1. tetragonal Ta2Sn in I4/mmm: MS-B86bl unit cell volume (6 atoms) 112.7 Å³
2. trigonal K2Ag3BH4 in P3: r²SCAN+rVV10 unit-cell volume 188.5 Å³, number of atoms in the cell 10
3. NbTe4 in P4/mcc: PET-OMAD-S+D3(BJ) (machine-learned potential) cell volume 266.4 Å³, number of atoms in the cell 10, volume per atom 26.64 Å³
4. Fe5Hg3Ge2 in Cmcm: PBE conventional cell volume (40 atoms) 644.8 Å³, volume per atom 16.12 Å³